Calculated properties

Q: What does r2SCAN with HSE06 band edges give for largely disordered SrTl on amorphous HfO2 with 4.5 O/nm² between them (remark: a learned potential made the glass; doubtful)?
A: The p-type Schottky barrier height is 4.491 eV.

Q: What does r2SCAN give for K$_{2}$Cm$_{2}$Ti$_{3}$O$_{10}$ (I4/mmm)?
A: The average volume of potassium atoms by Bader partitioning is 18.6 Å³, the ⟨V$_{Bader}$⟩(Cm) is 16.6 Å³, the average volume of titanium atoms by Bader partitioning is 6.7 Å³ and the average volume of oxygen atoms by Bader partitioning is 12.9 Å³.

Task: estimate the r2SCAN result for Mg$_{3}$InGa$_{8}$ (P3m1).
Answer: In 5s PDOS at E$_{F}$ (states/eV/In atom) 0.18, In 5p PDOS at E$_{F}$ (states/eV/In atom) 0.28, Ga 4s PDOS at E$_{F}$ (states/eV/Ga atom) 0.099 and Ga 4p PDOS at E$_{F}$ (states/eV/Ga atom) 0.30

Q: What does r2SCAN give for ScZn$_{3}$ (Fm$\bar{3}$m)?
A: The n(Sc 3d) per atom summed over filled states is 2.6, the scandium 3d band centre (filled states only, Fermi level at zero) is -2.23 eV, the n(Zn 3d) per atom summed over filled states is 10 and the zinc 3d band centre (filled states only, Fermi level at zero) is -7.86 eV.

Task: estimate the r2SCAN result for Au$_{6}$SnSb (I4/mmm).
Answer: unscreened plasma energy of the conduction electrons 5.31 eV, minimum unscreened plasma energy over polarizations 4.92 eV, lowest plasmon frequency 12.47 eV, −ε′/ε″ (633 nm) 0.55, absorptance averaged over the solar spectrum in the opaque limit 28 % and visible transmittance T$_{vis}$ at a film thickness of 10 nm 17 %

Q: What does r2SCAN give for Ca2Mg3Pt2In (Cm)?
A: The L* is 80, the colour parameter a* is 6, the b* value is 8 and the C* (CIELAB color) is 10.

Q: What does r2SCAN+rVV10 give for LiBr (100) (Fm$\bar{3}$m) covered by Ta$_{2}$GaC (0001) (P6$_{3}$/mmc) (remark: this method failed a lab check: work of separation)?
A: The interface separation energy is 0.60 J/m^2.

Q: What does r2SCAN+rVV10 give for C$_{10}$H$_{21}$NO$_{7}$Zn (P$\bar{1}$)?
A: The m$_{e}$* at 4° from a is 4.8 m₀, the effective mass m$_{n}$* for electrons 8° away from [1$\bar{1}$$\bar{1}$] is 26 m₀ and the effective mass m$_{n}$* for electrons 4° away from [01$\bar{1}$] is 43 m₀.